We ran r2SCAN+rVV10 on PbPaCl₆ in P3̄1c, No. 163 and found that its distance to the next valence band of its spin is 0.00 eV and its distance to the valence top of the other spin is 2.51 eV.
When NaSr₄F₁₀ in C2/m, No. 12 is calculated with r2SCAN shifted to the HSE06 gap, the refractive index at long wavelengths is 1.49, the electronic permittivity is 2.21, the refractive index at 589 nm is 1.51, the birefringence at long wavelengths is 0.164, the birefringence at 589 nm is 0.222 and the Abbe number is 18.
When CsHoS₂ in P6₃/mmc, No. 194 is calculated with r2SCAN+rVV10, the elastic constant (C11) is 87.5 GPa, the elastic constant (C12) is 29.3 GPa, the elastic constant (C13) is 27.2 GPa, the elastic constant (C33) is 97.3 GPa and the elastic constant (C44) is 27.5 GPa.
When CdI2-type TiCl₂ in P3̄m1, No. 164 is calculated with r2SCAN+U+rVV10, the bulk over shear modulus is 1.79, the longitudinal sound speed is 3.63 km/s, the transverse sound speed is 2.05 km/s, the mean sound speed is 2.28 km/s, the Debye temperature is 239 K and the minimum lattice thermal conductivity is 0.53 W/(m K).